Simulation summary

* Sc2C (Fd-3m): DFT-PBEsol lowest optical phonon at the zone centre (negative if imaginary) 176.1 cm⁻¹, mean linear thermal expansion coefficient at 300 K 6.994 10⁻⁶/K, mean Grüneisen parameter at 300 K 0.887, heat capacity at constant pressure at 300 K 64.05 J/(mol K), entropy at 298.15 K 63.18 J/(mol K)